Q: What does r²SCAN give for orthorhombic intermetallic TaSn2 (Fddd)?
A: The cell volume V is 1073 Å³, the number of atoms in the cell is 48 and the volume per atom is 22.35 Å³.

Q: What does PBEsol+D3(BJ) give for rutile GeO2 (P42/mnm)?
A: The cell volume V (6 atoms) is 56.24 Å³ and the volume per atom is 9.374 Å³.

Q: What does r²SCAN give for tetragonal intermetallic Li3Ti5Al8 (P4/mmm)?
A: The cell volume V (16 atoms) is 257.9 Å³.

Q: What does PBEsol give for orthorhombic BaGa2B2O7 (Cmcm)?
A: The cell volume V is 589.2 Å³, the number of atoms in the cell is 48 and the volume per atom is 12.28 Å³.

Q: What does r²SCAN give for monoclinic LaAu3Si2 (lanthanum gold silicide) (C2/m)?
A: The cell volume V (Z = 4) is 473.5 Å³.

Q: What does LDA give for tetragonal Ca2CdSe2F2 (P-4m2)?
A: The cell volume V (Z = 1) is 131.4 Å³.

Task: estimate the r2SCAN-L result for cubic PdGeTe (F-43m).
Answer: cell volume V (Z = 4) 269.9 Å³

Q: What does r2SCAN+rVV10 give for cubic Tl3PaS4 (thallium protactinium sulfide) (I-43m)?
A: The cell volume V (16 atoms) is 450.6 Å³.

Q: What does r2SCAN+rVV10 give for triclinic H2SeO3 (P-1)?
A: The cell volume V (Z = 2) is 136.6 Å³ and the volume per atom is 11.38 Å³.

Q: What does OFR2 give for cubic intermetallic Ti2MoPd (Fm-3m)?
A: The cell volume V is 242.5 Å³ and the number of atoms in the cell is 16.

Task: estimate the r2SCAN+rVV10 result for monazite PrPO4.
Answer: cell volume V (Z = 4) 296.4 Å³ and volume per atom 12.35 Å³

Q: What does r²SCAN give for hexagonal TiCuSi (titanium copper silicide) (P-62m)?
A: The cell volume V is 123.0 Å³ and the number of formula units Z is 3.

Q: What does r2SCANh give for monoclinic BaPd(TeO3)2 (C2/m)?
A: The cell volume V (20 atoms) is 366.4 Å³.

Task: estimate the PBEsol result for trigonal AgCuBrI (P3m1).
Answer: cell volume V (Z = 1) 109.3 Å³ and volume per atom 27.33 Å³

Q: What does PET-MAD-S 1.6 (machine-learned potential) give for rhombohedral Bi (R-3m)?
A: The cell volume V (hexagonal axes, 6 atoms) is 220.6 Å³.

Task: estimate the HSEsol result for tetragonal K3AgS2 (potassium silver sulfide) (P4_2/mcm).
Answer: cell volume V 366.5 Å³ and number of atoms in the cell 12

Q: What does r2SCAN+rVV10 give for monoclinic Cu2GaTe3 (copper gallium telluride) (Cc)?
A: The cell volume V is 624.5 Å³ and the number of atoms in the cell is 24.

Task: estimate the HSE06 result for MgBe2HgTe4 (P-42m).
Answer: cell volume V 223.4 Å³, number of atoms in the cell 8 and volume per atom 27.92 Å³

Task: estimate the MACE-MPA-0 (machine-learned potential) result for monoclinic CsUO3Br (P2_1/m).
Answer: cell volume V 307.9 Å³ and number of formula units Z 2

Task: estimate the PBE result for rhombohedral intermetallic NiCu5Al2 (R-3m).
Answer: cell volume V (hexagonal axes) 293.0 Å³, number of formula units Z 3 and volume per atom 12.21 Å³

Q: What does PBE give for FeSi (P63/mmc)?
A: The cell volume V (Z = 2) is 63.09 Å³ and the volume per atom is 15.77 Å³.

Q: What does r2SCAN+rVV10 give for tetragonal KNaLaTaO5 (P4/nmm)?
A: The cell volume V is 274.3 Å³, the number of formula units Z is 2 and the volume per atom is 15.24 Å³.

Q: What does B3LYP give for tetragonal Tl2TeBr6 (P4/mnc)?
A: The cell volume V (Z = 2) is 704.9 Å³ and the volume per atom is 39.16 Å³.

Q: What does SevenNet-0 (machine-learned potential) give for orthorhombic CrIn2SbO8 (Cmmm)?
A: The cell volume V is 295.2 Å³, the number of atoms in the cell is 24 and the volume per atom is 12.30 Å³.

Q: What does rev-vdW-DF2 give for monoclinic Pt2PAsSe6 (Cm)?
A: The cell volume V (Z = 2) is 453.8 Å³ and the volume per atom is 22.69 Å³.

Task: estimate the r2SCAN+U result for betaII-Li3VO4.
Answer: cell volume V 167.5 Å³ and number of formula units Z 2

Task: estimate the PBEsol result for tetragonal intermetallic Pt4Pd6LiNi (I4/mmm).
Answer: cell volume V 336.4 Å³, number of formula units Z 2 and volume per atom 14.02 Å³

Q: What does r2SCAN+rVV10 give for CuGaGe2P4 (P-42m)?
A: The cell volume V (8 atoms) is 153.5 Å³.

Q: What does GFN1-xTB (tight binding) give for rhombohedral ordered Si0.5Ge0.5 (R-3m)?
A: The cell volume V (hexagonal axes) is 278.0 Å³, the number of atoms in the cell is 12 and the volume per atom is 23.17 Å³.

Q: What does PBEsol give for cubic intermetallic RuNiAl2 (Fm-3m)?
A: The cell volume V (Z = 4) is 199.1 Å³.

Q: What does r2SCAN+D3(BJ)-ATM give for orthorhombic Cs2SeF2Br2Cl2 (Fmmm)?
A: The cell volume V (Z = 4) is 1075 Å³.

Task: estimate the r²SCAN result for tetragonal YFe2Ge2 (yttrium iron germanide) (I4/mmm).
Answer: cell volume V (10 atoms) 166.9 Å³ and volume per atom 16.69 Å³